Compound, Space group, Method, Result
LaRu2Ga2, I4/mmm, HSE06, volume of the unit cell (Z = 2) 189.4 Å³
cubic TiCoSn intermetallic, F-43m, optB86b-vdW, volume of the unit cell 205.8 Å³; number of formula units Z 4; volume per atom 17.15 Å³
PbTa2SiC2Ge2, P2, PBE, volume of the unit cell 154.6 Å³; number of formula units Z 1; volume per atom 19.33 Å³
orthorhombic barium ruthenium oxide (BaRuO4), Pnma, r2SCAN, volume of the unit cell (Z = 4) 397.2 Å³
tetragonal mercury(II) molybdate (HgMoO4), I41/a, rVV10, volume of the unit cell (Z = 4) 323.5 Å³
triclinic Cs6InGaNb8W8O48, P1, r2SCAN+U, volume of the unit cell 1136 Å³; number of formula units Z 1; volume per atom 15.78 Å³
TiSe2, R-3m, rev-vdW-DF2, "volume of the unit cell (hexagonal axes, Z = 3) 201.7 Å³"
orthorhombic palladium iridium fluoride (PdIrF7), Imma, PBE, volume of the unit cell 590.4 Å³; number of formula units Z 4
hexagonal titanium germanide (TiGe), P63/mmc, LDA, volume of the unit cell (Z = 2) 80.81 Å³
trigonal iridium nickel germanide (IrNi7Ge4), P-3m1, HSE06, volume of the unit cell 141.1 Å³; number of atoms in the cell 12
1T-hafnium disulfide, P-3m1, r2SCAN+rVV10, volume of the unit cell 67.11 Å³; number of formula units Z 1
orthorhombic yttrium tantalum oxide (Y3TaO7), Cmcm, PBE, volume of the unit cell 586.5 Å³; number of atoms in the cell 44